Calculated properties

Task: estimate the r2SCAN result for TaNiGa (space group F-43m).
Answer: second-order elastic constant C11 306 GPa, second-order elastic constant C12 121 GPa and second-order elastic constant C44 108 GPa

Q: What does r2SCAN give for Li2TlBi3S6 (space group C2/m)?
A: The mean net atomic charge of Li from Bader analysis is 0.91 e, the mean net atomic charge of Tl from Bader analysis is 0.60 e, the mean net atomic charge of Bi from Bader analysis is 1.34 e and the mean net atomic charge of S from Bader analysis is -1.07 e.

Task: estimate the r2SCAN+rVV10 result for BaSb2As (space group C2/m).
Answer: unsigned quadrupole coupling constant (QCC) of Sb 595 MHz, highest Sb NQR frequency 172 MHz, V_zz(As) -16.3 ×10²¹ V/m², EFG asymmetry (As) 0.05, unsigned quadrupole coupling constant (QCC) of As 123 MHz and highest As NQR frequency 61.5 MHz

Task: estimate the r2SCAN result for Fe8RhS8 (space group Fmmm).
Answer: Fe–S nearest-neighbor distance 2.27 Å and Rh–S nearest-neighbor distance 2.42 Å

Task: estimate the r2SCAN+rVV10 result for Y3Sb2Te (space group Immm).
Answer: formation energy -1.51 eV atom⁻¹

Q: What does r2SCAN give for Sc4Pd3Sn (space group R-3m)?
A: The Im ε_inter at ħω = 3 eV is 7.0 and the Im ε_inter at ħω = 5 eV is 12.

Q: What does r2SCAN give for Ti4NbFe (space group C2/m)?
A: The V_zz(Nb) is 3.57 ×10²¹ V/m², the EFG asymmetry (Nb) is 0.71, the unsigned quadrupole coupling constant (QCC) of Nb is 27.6 MHz, the highest Nb NQR frequency is 4.41 MHz, the V_zz(Fe) is 2.05 ×10²¹ V/m² and the EFG asymmetry (Fe) is 0.10.

Q: What does r2SCAN give for nickel ditelluride (NiTe2) (space group Pa-3)?
A: The mean net atomic charge of Ni from Bader analysis is 0.25 e and the mean net atomic charge of Te from Bader analysis is -0.13 e.

Q: What does r2SCAN give for CaLaCuAg (space group F-43m)?
A: The La 5d PDOS per atom integrated over occupied states is 2.8, the normalized first moment of the occupied La 5d projected density of states about E_F is -1.63 eV, the La 4f PDOS per atom integrated over occupied states is 0.1, the normalized first moment of the occupied La 4f projected density of states about E_F is -1.73 eV, the Cu 3d PDOS per atom integrated over occupied states is 9.8 and the normalized first moment of the occupied Cu 3d projected density of states about E_F is -2.83 eV.

Q: What does PBEsol+D3(BJ) give for In2TeS4 (space group C2/m) (-0.75% isotropic strain within the (001) plane) (remark: doubtful: it relaxed to a cell whose proportions differ from the given one's by over 8%)?
A: The E(ε) − E(0) is 0.545 meV/atom and the average in-plane stress (tensile positive) is -0.471 GPa.

Q: What does r2SCAN give for Sc2Pd6Ga (space group R-3m)?
A: The CIELAB lightness is 81, the CIELAB a* is 1, the CIELAB b* (+ yellow, − blue) is 0.00 and the CIELAB chroma C* is 1.

Task: estimate the r2SCAN result for Y6GeAs2S3 (space group C2/m).
Answer: average volume per atom 23.2 Å3/atom

Task: estimate the r2SCAN+U result for Zn10Ni3O16 (space group C2/m).
Answer: incompressibility 157 GPa

Task: estimate the r2SCAN result for Mg2In (space group P-62m).
Answer: electrical resistivity at 300 K 13.0 μΩ·cm

Task: estimate the r2SCAN result for Na2ZnB6O11 (space group C2/c) (T = 300 K).
Answer: lattice thermal conductivity along the b axis 1.1 W/(m·K) and lattice thermal conductivity along the c axis 1.3 W/(m·K)

Q: What does r2SCAN+rVV10 give for PbIn2PaCl8 (space group P2/m)?
A: The effective mass of electrons is 37.00 m₀.